Computed values

CoNi6Pt5 [Immm] / r²SCAN / total magnetic moment per atom 0.75 μ_B/atom
mawbyite (PbFe₂As₂O₁₀H₂) / r²SCAN+U / total magnetic moment per atom 0.00 μ_B/atom
CrNa₂RbF₆ [#14] / r²SCAN+U / total magnetic moment per atom 0.30 μ_B/atom
SrCdBi2 [I4/mmm] / r²SCAN+rVV10 / total magnetic moment per atom 0.00 μ_B/atom
Sr2P [R-3m] / r²SCAN+rVV10 / total magnetic moment per atom 0.27 μ_B/atom
NbZr₃N₄ [#221] / r²SCAN / total magnetic moment per atom 0.00 μ_B/atom
VTi₂S₂Se₄ [#156] / r²SCAN+D3(BJ) / total magnetic moment per atom 0.12 μ_B/atom
NbFeGe₂ [#59], spins 90° spiral / WC / total magnetic moment per atom 0.00 μ_B/atom
Ag₂NiB₂O₆ [#12] / r²SCAN+U / total magnetic moment per atom 0.00 μ_B/atom
ThPdSe₂ [#156] / rev-vdW-DF2 / total magnetic moment per atom 0.00 μ_B/atom
PbMnF6 [Fm-3m] / r²SCAN+U / total magnetic moment per atom 0.00 μ_B/atom
Pd₃Co [#25] / r²SCAN / total magnetic moment per atom 0.76 μ_B/atom [measured: Pd3Co (phase not stated): saturation moment per atom 0.85 μB (extrapolated to 0 K and infinite field, magnetic induction)]
Na4CuTeO6 [C2/c] / r²SCAN+U / total magnetic moment per atom 0.08 μ_B/atom
CeN (cerium nitride) [#225] / HSEsol / total magnetic moment per atom 0.49 μ_B/atom
Sr11Ru10O33 [P-1] / r²SCAN / total magnetic moment per atom 0.00 μ_B/atom
BaLaH2OF [P4/nmm] / r²SCAN+rVV10 / total magnetic moment per atom 0.00 μ_B/atom
Sr₃CdGa₈Se₁₆O₄₈ [#1] / HSE / total magnetic moment per atom 0.00 μ_B/atom
CrMnCuSe₄ [#74] / r²SCAN / total magnetic moment per atom 0.86 μ_B/atom
GeTeSe4 [R-3m] / r²SCAN+rVV10 / total magnetic moment per atom 0.00 μ_B/atom
MnHfSi [#139] / r²SCAN / total magnetic moment per atom 0.00 μ_B/atom
Cu₃ZrHf [#63] / r²SCAN / total magnetic moment per atom 0.06 μ_B/atom
BiMoO4 [P21/c] / r²SCAN / total magnetic moment per atom 0.17 μ_B/atom
ordered Hf₂.₅Zr₀.₅N₂ [#47] / r²SCAN / total magnetic moment per atom 0.00 μ_B/atom
Ca₂O₂F₂ [#12] / r²SCAN / total magnetic moment per atom 0.00 μ_B/atom
Y5Tl4In [P4/mmm] / r²SCAN / total magnetic moment per atom 0.01 μ_B/atom
Ru₂MgO₆ [#136] / r²SCAN / total magnetic moment per atom 0.00 μ_B/atom
KC₄ [#51] / r²SCAN+rVV10 / total magnetic moment per atom 0.00 μ_B/atom
MoTiGe [#62] / r²SCAN / total magnetic moment per atom 0.00 μ_B/atom
wolframite-type iron tungstate, (0 0 1) slab, 7.4 Å film / BEEF-vdW / total magnetic moment per atom 0.67 μ_B/atom
HgCu₃S₈ [#12] / r²SCAN+rVV10 / total magnetic moment per atom 0.00 μ_B/atom
Pb₈Ge₇VF₄₈ [#2] / r²SCAN (remark: the magnetic order is undecided) / total magnetic moment per atom 0.02 μ_B/atom
Sr2CrSnO6 [P4/mmm] / r²SCAN+U / total magnetic moment per atom 0.00 μ_B/atom